Simulation summary

| crystal | space group | theory | result |
|---|---|---|---|
| Hf2Ni | I4/mcm | r²SCAN | unscreened Drude plasma energy 2.12 eV; lowest of the three principal unscreened plasma energies 1.99 eV; localized surface plasmon resonance quality factor −ε$_1$/ε$_2$ at 633 nm 0.34; solar energy absorption of an opaque layer 35 %; luminous transmittance of a 10 nm thick film 23 %; average interband ε₂ between 800 and 2500 nm 69 |
| TaHfC | P3m1, no. 156 | r²SCAN | unscreened Drude plasma energy 4.31 eV; energy of the lowest plasmon mode 20.97 eV; solar energy absorption of an opaque layer 52 %; luminous transmittance of a 10 nm thick film 27 %; hyperbolic spectral bandwidth Δ(ħω) 0.00 eV; average interband ε₂ between 800 and 2500 nm 16 |
| Ga$_5$Cu$_2$Sc$_4$ | P2/m, no. 10 | r²SCAN | unscreened Drude plasma energy 4.25 eV; lowest of the three principal unscreened plasma energies 3.45 eV; energy of the lowest plasmon mode 14.08 eV; localized surface plasmon resonance quality factor −ε$_1$/ε$_2$ at 633 nm 0.10; solar energy absorption of an opaque layer 40 %; luminous transmittance of a 10 nm thick film 30 % |
| AlGa$_3$Ag$_4$La$_2$ | P$\bar{4}$m2, no. 115 | r²SCAN | unscreened Drude plasma energy 4.91 eV; lowest of the three principal unscreened plasma energies 4.54 eV; energy of the lowest plasmon mode 11.88 eV; localized surface plasmon resonance quality factor −ε$_1$/ε$_2$ at 633 nm 0.50; solar energy absorption of an opaque layer 37 %; luminous transmittance of a 10 nm thick film 33 % |
| Mo$_2$NbTi | P4/mmm, no. 123 | r²SCAN | unscreened Drude plasma energy 7.84 eV; lowest of the three principal unscreened plasma energies 7.74 eV; energy of the lowest plasmon mode 11.07 eV; localized surface plasmon resonance quality factor −ε$_1$/ε$_2$ at 633 nm 0.14; solar energy absorption of an opaque layer 31 %; luminous transmittance of a 10 nm thick film 21 % |
| Al$_2$CoMgLa | P4/mmm, no. 123 | r²SCAN | unscreened Drude plasma energy 2.18 eV; lowest of the three principal unscreened plasma energies 1.61 eV; energy of the lowest plasmon mode 13.38 eV; solar energy absorption of an opaque layer 51 %; luminous transmittance of a 10 nm thick film 22 %; hyperbolic spectral bandwidth Δ(ħω) 0.00 eV |